{"formula": "P63/mmc LiO(0001)/I-42d ZnSnP2(101) junction", "xc": "r²SCAN+rVV10", "work of separation (WoS) [J/m2]": 0.98, "shortest interatomic distance across the interface [Å]": 1.56, "interface dipole [eV]": -1.06}
{"formula": "Pm-3m TiIr3(111)/P63/mmc Pm(0001) junction", "xc": "r²SCAN+rVV10", "work of separation (WoS) [J/m2]": 3.88, "shortest interatomic distance across the interface [Å]": 2.68, "ΔΦ (TiIr3 relative to Pm) [eV]": 1.63}